DFT results

Q: What does HSE06 hybrid DFT give for K<sub>3</sub>TiF<sub>6</sub> in P-1, #2?
A: The calculated direct band gap is 3.38 eV.

Q: What does r2SCAN meta-GGA give for BaY2O4 in Cmcm?
A: The elastic constant C<sub>11</sub> is 249 GPa, the elastic constant C<sub>12</sub> is 64.5 GPa, the elastic constant C<sub>13</sub> is 59.6 GPa, the elastic constant C<sub>22</sub> is 200 GPa, the elastic constant C<sub>23</sub> is 106 GPa and the elastic constant C<sub>33</sub> is 198 GPa.

Task: estimate the r2SCAN+rVV10 result for PdRh<sub>3</sub>Se<sub>8</sub> in C2/m, #12.
Answer: density of states at the Fermi level 0.48 per eV per atom

Q: What does r2SCAN meta-GGA give for RhPdZn<sub>4</sub> in C2/m, #12?
A: The unscreened free-electron (Drude) plasma energy is 6.74 eV, the smallest eigenvalue of the unscreened plasma frequency tensor is 5.00 eV, the energy of the lowest plasmon mode is 14.10 eV, the localized surface plasmon resonance quality factor −ε<sub>1</sub>/ε<sub>2</sub> at 633 nm is 0.42, the absorptance averaged over the solar spectrum in the opaque limit is 34 % and the daylight transmission at 10 nm thickness is 32 %.